Computed values

At the r²SCAN level, stannite-type Cu2CdSnSe4 shows a sum of the elastic compliance constants s11 and s12 at 0 K of 16.0 1/TPa, a S13 at 0 K of -10.6 1/TPa and a S33 at 0 K of 27.3 1/TPa.
According to r²SCAN+rVV10, tetragonal In2SbAs (space group P-4m2) has a sum of the elastic compliance constants s11 and s12 at 0 K of 14.5 1/TPa, a S13 at 0 K of -8.05 1/TPa and a S33 at 0 K of 22.6 1/TPa.